First-principles data

According to revTPSS, CsCl-type IrZr has a spin moment of Ir of 0.00 μB.